Calculated properties

With r²SCAN, we obtain for Ba6Pt2Ag [R3] a bulk modulus B0 of 17 GPa.
With HSE06+BSE, we obtain for Cs2PtH4 [I4/mmm] an excitation energy of the lowest-lying bright excitonic state of 2.371 eV.
Calculations on BaCuIn2Sn [I4mm] with r²SCAN yield a phonon energy at 50% accumulation of the 77 K electrical resistivity of 9.4 meV.
Calculations on Sn3GeO5 [P21] with r²SCAN (remark: without LO-TO splitting) yield a highest-frequency Γ mode without LO–TO splitting of 757 cm-1.
With HSE06, we obtain for CeP₂Se₆ [P4₂/m, No. 84] a calculated smallest direct gap of 1.41 eV and a bandgap calculated with spin–orbit coupling (SOC) of 1.32 eV.
With r2SCAN+rVV10, we obtain for ThP₂S₆ [P4₂/m, No. 84] (absolute temperature 300 K) an a-axis phonon thermal conductivity κph of 1.7 W/(m K), a κph ∥ b of 1.7 W/(m K) and a lattice thermal conductivity along the c axis of 2.4 W/(m K).
Calculations on Fe₄VZr₃ [P4/mmm, No. 123] with r²SCAN yield a total magnetic moment per atom of 0.39 μB per atom.
With PBEsol, we obtain for a film, in (001) orientation, of Ag₄Zr (~14 Å thick ({110} of the parent cubic lattice), outermost Ag replaced by Cd) an electronic density of states near the Fermi level (within about 0.2 eV) of 0.653 states/eV per atom.
With r²SCAN, we obtain for InSi23 [Pm-3n] (at 600 K) a third-order force as a percentage of the second-order force for classical thermal displacements of 23, a percent 4-phonon contribution to τ⁻¹ of heat-carrying phonons of 14 and a percent of lattice heat conduction due to interband phonon tunneling of 8.
Calculations on Y6Mg5Al [Cmmm] with r²SCAN yield a formation energy of -0.18 eV/atom.
With PBEsol+SOC, we obtain for L12 HfAl3 [Pm-3m] a root mean square electron velocity on the Fermi surface of 0.88 ×10⁶ m/s, a logarithmic average phonon frequency ω_log of 21 meV, a root-mean-square phonon energy ħω_2 weighted by electron–phonon coupling of 26 meV, a product λ⟨ω²⟩ of electron-phonon coupling strength and mean-square phonon energy of 240 meV², a phonon energy at which the cumulative electron-phonon coupling λ(ω) reaches half its total of 24 meV and a phonon cutoff energy of 42 meV.
With r²SCAN, we obtain for PdGdSb₂ [P4/nmm, No. 129] a DOS at EF of 0.54 per eV per atom.
With r²SCAN, we obtain for a (132)-oriented surface of Cu₅Pt₆Ge [Cmmm, No. 65] a WF of 5.22 eV.
Calculations on SnInCsI₄ [I4mm, No. 107] with r2SCAN+rVV10 shifted to the HSE06 gap yield a calculated absorption edge offset above Eg of 0.01 eV, a direct optical absorption onset E_onset at 10 μm⁻¹ of 1.90 eV, a direct absorption coefficient at 589 nm of 12 per μm and a η_max of an ideal 0.5 μm thick solar cell (direct transitions only) of 32.6 %.
Calculations on MgB2O3F2 [P21] with r²SCAN yield a formation energy of -2.90 eV/atom.
With r²SCAN, we obtain for Al₂InZr [I4̄m2, No. 119] (remark: metallic, and in good metals electrons carry most of the heat) a Wiedemann–Franz electronic thermal conductivity at 300 K of 66 W/(m K), a Pugh's ratio B/G of 1.31, a P-wave velocity VP of 5.99 km s⁻¹, a sound velocity vT (shear mode) of 3.69 km s⁻¹, an average speed of sound of 4.07 km s⁻¹, a Debye temperature TD of 454 K and a theoretical minimum κL of 1.0 W/(m K).